Calculated properties

Within r2SCAN with HSE06 band edges, BaMgO2 in Cmcm is found to have a n type limit below conduction band of -0.23 eV. Na₃DyCl₆ in P2₁/c was studied in r2SCAN+rVV10 with HSE06 band edges (remark: only lower bounds), where its n type limit below conduction band equals 1.30 eV.